Simulation summary

Within PET-OMat-S (machine-learned potential), gurimite (barium orthovanadate) (-1.5% biaxial strain parallel to (0001), zero out-of-plane strain) is found to have a strain energy of 3.433 meV per atom and an average in-plane stress (tensile positive) of -2.267 GPa.
The point defect Va_V (q = 0) (14-fold site) in rhombohedral Ti4 V9 [R-3m, no. 166] (Ti-rich limit, 52-atom supercell) was studied in DFT-LDA (remark: doubtful: it includes the strain energy of another functional's geometry), where its E_f equals 2.94 eV.